DFT results

Task: estimate the vdW-DF-cx result for In₂Eu₃P₄ in #58.
Answer: total spin moment 20.90 μB per formula unit

Q: What does r²SCAN give for Mn₂Ge in #189?
A: The total magnetic moment is 6.26 μB/formula unit.

Task: estimate the r2SCAN+rVV10 result for Sc₂SbTe in #194.
Answer: magnetic moment 0.00 μB per formula unit

Q: What does r2SCAN+rVV10 give for SnF₄ in #139?
A: The net moment is 0.00 μB/formula unit.

Q: What does r2SCAN+U give for Ni₃CdFr₄F₁₂ in #166?
A: The magnetic moment is 0.00 μB per formula unit.

Q: What does r2SCAN+U give for crednerite (MnCuO₂)?
A: The total magnetic moment is 0.00 μB per formula unit.

Task: estimate the PBEsol result for ε-CoSi.
Answer: total magnetization 0.00 μB per formula unit

Task: estimate the PBE result for Ti₄CoFeO₈ in #216 (remark: another spin order may be lower).
Answer: magnetic moment per formula unit 3.75 μB

Q: What does r2SCAN+rVV10 give for Cu₂Se₃ in #156?
A: The net magnetic moment is 0.00 μB per formula unit.

Task: estimate the r2SCAN+U result for IrMnBi₂O₈ in #65.
Answer: total magnetization 0.00 μB per formula unit

Task: estimate the PBE result for 1T-VLiS₂.
Answer: total magnetic moment per formula unit 0.00 μB

Task: estimate the r²SCAN result for PtNi₂Fe₄ in #123.
Answer: net magnetic moment 13.54 μB/formula unit

Q: What does r2SCAN+U give for VTiO₄ in #13?
A: The total spin moment is 1.00 μB per formula unit.

Q: What does PBEsol give for NiAs-type CrSe in #194 (remark: not the ground state)?
A: The total magnetization is 3.33 μB per formula unit.

Q: What does r²SCAN give for orthorhombic Y2TiO5 in Pnma?
A: The magnetic moment is 0.00 μB per formula unit.

Task: estimate the r2SCAN+rVV10 result for La₄GeAsTe₂ in #10.
Answer: total magnetic moment per formula unit 0.00 μB

Q: What does r²SCAN give for ErPrO₃ in #62 (remark: 4f moments left out)?
A: The net magnetic moment is 0.00 μB per formula unit.

Q: What does r²SCAN give for Cs3CoO4 in I-42m?
A: The total spin moment per formula unit is 0.00 μB.

Q: What does r²SCAN give for orthorhombic Ti₂La₂O₇ in #36?
A: The net magnetic moment is 0.00 μB/formula unit.

Task: estimate the r²SCAN result for Nb₃Sb₂Te₅ in #217.
Answer: total magnetic moment per formula unit 0.00 μ_B

Task: estimate the r2SCAN+rVV10 result for Ni₂Sb₂Se₅ in #36.
Answer: net moment per formula unit 0.00 μB

Task: estimate the r2SCAN+rVV10 result for Mn₃As₂ in #12.
Answer: net magnetic moment 0.00 μB/formula unit

Q: What does r²SCAN give for Gd3IrAuIn in P3m1?
A: The net moment is 0.00 μB/formula unit.

Task: estimate the r²SCAN result for Rb₂GeTeO₆ in #74.
Answer: magnetic moment 0.00 μB per formula unit

Task: estimate the HSE06 result for CaVO2 in R-3m.
Answer: net moment per formula unit 0.00 μB

Q: What does PBEsol give for CoB in #62?
A: The total magnetic moment is 0.00 μB per formula unit.

Task: estimate the BEEF-vdW result for NiBa₂N₂ in #139 (remark: other calculations of this phase find no net moment).
Answer: total magnetic moment per formula unit 2.0 μ_B

Q: What does r2SCAN+rVV10 give for TcAg₂₄P₇Te₃₂ in #1 (remark: the magnetic order is undecided)?
A: The total magnetic moment is 2.00 μB per formula unit.

Task: estimate the r²SCAN result for MoRhSi in Pnma (remark: the magnetic order is undecided).
Answer: total magnetization 0.00 μB per formula unit

Task: estimate the PBEsol result for Pd₆FeMn in #225 (remark: another spin order may be lower).
Answer: magnetic moment 8.88 μB per formula unit

Task: estimate the r²SCAN result for Na₂O₂ in #64.
Answer: magnetic moment 0.00 μB per formula unit

Task: estimate the r²SCAN result for Cd2In2O5 in R3m.
Answer: magnetic moment 0.00 μB/formula unit